DFT results

At the r²SCAN level, BiPtAlO6 [No. 163] shows a formation energy of -1.47 eV per atom.
At the r²SCAN level, In5AlN4As2 [No. 156] shows a formation energy of -0.13 eV per atom.
At the r²SCAN level, Ba2DyBiO6 [No. 225] shows a formation energy of -2.68 eV per atom.
At the PET-MAD-S 1.6 (machine-learned potential) level, Ti5Au [No. 12] (remark: doubtful: it relaxed to a cell whose proportions differ from the given one's by over 8%) shows a formation energy of -0.17 eV per atom.
At the r²SCAN level, Lu2HfZrAuTl3 [No. 99] shows a formation energy of -0.29 eV per atom.
At the MACE-MPA-0+D3(BJ) (machine-learned potential) level, Ba3SeO6 [No. 148] shows a formation energy of -2.24 eV per atom.
According to GGA-PBEsol, Zr2Hf2S7Se [No. 8] has a formation energy of -1.55 eV per atom.
According to PET-OMat-S (machine-learned potential), MnCr7 [No. 139] has a formation energy of 0.01 eV per atom.